Computed values

1. NbZrCa4Na2Si4O17F [#4]: HSE theoretical minimum direct band gap 5.72 eV, theoretical energy gap including spin-orbit interaction 5.71 eV
2. Zn2Zr4O [#227]: r²SCAN bulk modulus K 131 GPa